Simulation summary

Calculations on CsHg5Br11 (#12) with r2SCAN+rVV10 yield a unit cell volume of 1094 Å³ and a number of atoms in the cell of 34.

With PBE+D3(BJ), we obtain for HfSnS4 (#12) a conventional cell volume of 267.3 Å³ and a number of atoms in the cell of 12.

Calculations on Cd2SSe (#123) with GGA-PBEsol yield a unit cell volume of 84.35 Å³ and a number of formula units Z of 1.

Calculations on rutile SnO2 (P42/mnm) with GGA-PBEsol yield a unit cell volume (Z = 2) of 72.69 Å³.

Calculations on Sn3SSe3Te2 (#156) with HSE06+D3(BJ) yield a cell volume of 231.9 Å³ and a number of atoms in the cell of 9.

With HSE, we obtain for A15 Cr3Rh a cell volume (Z = 2) of 95.25 Å³ and a volume per atom of 11.91 Å³.

With HISS, we obtain for Pb5SnTe6 (#12) a cell volume of 814.7 Å³ and a number of formula units Z of 2.

Calculations on MgGeN2 (#166) with PET-OMAD-S (machine-learned potential) yield a volume of the conventional unit cell (hexagonal axes) of 113.5 Å³ and a number of atoms in the cell of 12.

Calculations on RhIrGa4 (#141) with r²SCAN yield a volume of the unit cell of 402.5 Å³ and a number of formula units Z of 4.

Calculations on ordered Hf0.5Zr0.5O2 (#119) with GGA-PBEsol yield a unit-cell volume of 167.9 Å³, a number of atoms in the cell of 12 and a volume per atom of 13.99 Å³.

With GGA-PBEsol, we obtain for Ti4PN2S (#187) a cell volume V (Z = 1) of 94.32 Å³.

Calculations on Ba2Cu3O4Cl2 (I4/mmm) with r²SCAN yield a unit cell volume of 427.2 Å³, a number of atoms in the cell of 22 and a volume per atom of 19.42 Å³.

With optB88-vdW, we obtain for SrAg5 (#191) a cell volume (6 atoms) of 131.3 Å³.

Calculations on monoclinic ZrO2 (#14) with rigid-ion Morse (force field) yield a cell volume (Z = 4) of 141.6 Å³.

Calculations on BiTaSe4 (#187) with PBE+D3(BJ) yield a unit cell volume (Z = 1) of 144.6 Å³.

Calculations on Cr3N (#182) with HSE12s yield a unit-cell volume of 76.33 Å³, a number of atoms in the cell of 8 and a volume per atom of 9.541 Å³.

Calculations on Zr2Ti7O9 (#189) with GGA-PBE yield a volume of the unit cell of 199.3 Å³ and a number of formula units Z of 1.

Calculations on FeCoCuGe2 (#51) with r²SCAN yield a unit cell volume of 131.6 Å³, a number of formula units Z of 2 and a volume per atom of 13.16 Å³.

With HSE, we obtain for Mg6IrCu2 (#164) a unit cell volume (9 atoms) of 156.5 Å³.

With r2SCAN+SOC, we obtain for KNaTiF6 (P312) a volume of the unit cell (9 atoms) of 147.5 Å³.

Calculations on TaRuO4 (#65) with SevenNet-0 (machine-learned potential) yield a unit cell volume (Z = 2) of 137.5 Å³.

Calculations on LiYReH6 (#216) with r²SCAN yield a unit-cell volume (36 atoms) of 342.0 Å³.

With SevenNet-l3i5 (machine-learned potential), we obtain for LiNbCl3 (P63/mmc) a conventional cell volume of 296.8 Å³ and a number of atoms in the cell of 10.

Calculations on KCrO2 (#63) with GGA-PBEsol yield a volume of the unit cell of 186.3 Å³ and a number of formula units Z of 4.

Calculations on HfZr4C2N3 (#8) with GGA-PBE yield a unit cell volume of 248.6 Å³, a number of atoms in the cell of 20 and a volume per atom of 12.43 Å³.

Calculations on Hf2ReZn (#225) with r²SCAN yield a unit cell volume (Z = 4) of 282.9 Å³.

Calculations on Mg3Zn3TeSe5 (#157) with PET-OMat-S+D3(BJ) (machine-learned potential) yield a unit cell volume of 302.5 Å³ and a number of atoms in the cell of 12.

Calculations on SrInCl3 (#36) with r2SCAN+rVV10 yield a unit cell volume (Z = 4) of 603.8 Å³.

With r2SCAN+SOC, we obtain for Ga4NSb3 (#25) a volume of the unit cell of 188.2 Å³ and a number of formula units Z of 1.

With r²SCAN, we obtain for ZnIn4Ga5 (#5) a unit cell volume of 424.2 Å³, a number of atoms in the cell of 20 and a volume per atom of 21.21 Å³.

Calculations on Sc2ZrN3 (#71) with rMS-RPBEl yield a unit cell volume of 141.5 Å³ and a number of atoms in the cell of 12.

With CHGNet 0.3.0 (machine-learned potential), we obtain for Ir2WTiO8 (#6) a cell volume V (Z = 1) of 134.8 Å³.